Computed values

r²SCAN+rVV10 predicts that In2GeBi2 (P-1) has a unit-cell volume of 282.3 Å³ and a number of atoms in the cell of 10. EAM (force field) predicts that MoNi3 (P63/mmc, no. 194) has a unit cell volume (8 atoms) of 95.22 Å³. CHGNet 0.3.0 (machine-learned potential) predicts that SbIn2Bi3 (P-6m2) has a unit cell volume (Z = 1) of 200.9 Å³. PET-MAD-S 1.6 (machine-learned potential) gives spinel CdIn2Se4 (Fd-3m, no. 227) a unit cell volume of 1490 Å³ and a number of formula units Z of 8. r²SCAN predicts that YPt3Ge (P4mm, no. 99) has a unit cell volume of 93.16 Å³ and a number of atoms in the cell of 5. SevenNet-0 (machine-learned potential) gives Fe5Ni4Si3 (C2/m, no. 12) (remark: doubtful: it relaxed to a cell whose proportions differ from the given one's by over 8%) a volume of the unit cell of 262.3 Å³ and a number of formula units Z of 2. PBE predicts that CsLiF2 (C2/c) has a conventional cell volume (32 atoms) of 599.7 Å³. r²SCAN predicts that Cs3RbOBr2 (Immm, no. 71) has a cell volume (Z = 2) of 579.7 Å³. SevenNet-0 (machine-learned potential) predicts that YScTa2O8 (P2, no. 3) has a unit cell volume of 151.4 Å³ and a number of formula units Z of 1. rev-vdW-DF2 predicts that NiO (P4/nmm) has a cell volume V (4 atoms) of 41.46 Å³. r²SCAN+U gives VBO4 (P3121, no. 152) a volume of the conventional unit cell (18 atoms) of 213.1 Å³. PW91 predicts that Pb2HfTiO6 (Pmm2, no. 25) has a conventional cell volume of 138.9 Å³, a number of formula units Z of 1 and a volume per atom of 13.89 Å³. r²SCAN predicts that Ba2NiRhN2 (Pmmm, no. 47) has a conventional cell volume (6 atoms) of 117.1 Å³. PET-OMAD-S (machine-learned potential) predicts that MgGaN (P4/nmm, no. 129) has a volume of the conventional unit cell (Z = 2) of 75.02 Å³. MACE-MPA-0 (machine-learned potential) gives TaNbC2 (R-3m, no. 166) a unit cell volume (hexagonal axes, 12 atoms) of 135.9 Å³. LDA gives AuCu3-type YSn3 a unit cell volume of 96.80 Å³, a number of atoms in the cell of 4 and a volume per atom of 24.20 Å³. vdW-DF-cx gives Ca2AgSn (Fm-3m, no. 225) a unit cell volume of 413.9 Å³, a number of atoms in the cell of 16 and a volume per atom of 25.87 Å³. LDA predicts that SnGeTe2 (P4/mmm) has a conventional cell volume of 112.3 Å³ and a number of atoms in the cell of 4. HSE06 predicts that RbCuO2 (Cmcm, no. 63) has a conventional cell volume (Z = 4) of 314.4 Å³. r²SCAN+rVV10 predicts that YRh3B2 (P6/mmm) has a cell volume V of 77.88 Å³ and a number of atoms in the cell of 6. HSE06 gives InGa4As2P3 (R3m) a unit cell volume (hexagonal axes) of 673.3 Å³ and a number of atoms in the cell of 30. optB88-vdW predicts that Ta4W5 (P-3m1) has a unit-cell volume (Z = 1) of 151.5 Å³ and a volume per atom of 16.83 Å³. r²SCAN+D3(BJ) gives BaSeSO6 (R3, no. 146) a unit cell volume (hexagonal axes, 27 atoms) of 581.7 Å³ and a volume per atom of 21.54 Å³. r²SCAN+D3 gives orthorhombic PtGe a unit-cell volume (8 atoms) of 129.2 Å³.